Calculated properties

GaSc3O (space group Pmmm, #47)
functional: rev-vdW-DF2
unit-cell volume (Z = 1): 83.36 Å³

YPd5Sn (space group P4/mmm)
functional: DFT-r2SCAN
unit-cell volume: 125.9 Å³
number of formula units Z: 1

WAlO4 (space group C2/m, #12)
functional: DFT-r2SCAN
unit-cell volume: 237.6 Å³
number of atoms in the cell: 24

Cd2Pb3S5 (space group R3m, #160)
functional: r2SCAN+rVV10
unit-cell volume (hexagonal axes): 793.5 Å³
number of formula units Z: 3
volume per atom: 26.45 Å³

Co3Ru (space group Pm-3m)
functional: DFT-r2SCAN
unit-cell volume: 47.56 Å³
number of atoms in the cell: 4

TiPt4Al3 (space group I4/mmm)
functional: MACE-MPA-0 (machine-learned potential)
unit-cell volume: 241.6 Å³
number of atoms in the cell: 16

TaNbAsBi (space group Pc, #7)
functional: r2SCAN+SOC
unit-cell volume (8 atoms): 161.8 Å³

LiMnO4·3H2O (space group P63mc, #186)
functional: r2SCAN+rVV10
unit-cell volume (Z = 2): 261.9 Å³

Ag2GeCdCl6 (space group R3, #146)
functional: MS1
unit-cell volume (hexagonal axes, Z = 3): 746.4 Å³
volume per atom: 24.88 Å³

Hg3S2Se (space group I-4m2, #119)
functional: PET-OMat-S (machine-learned potential)
unit-cell volume: 338.7 Å³
number of formula units Z: 2

cubic ZrBaO3 (space group Pm-3m, #221)
functional: DFT-PBEsol
unit-cell volume (Z = 1): 73.16 Å³

hexagonal Y2O3 (space group P-3m1, #164)
functional: DFT (LDA)
unit-cell volume (5 atoms): 64.23 Å³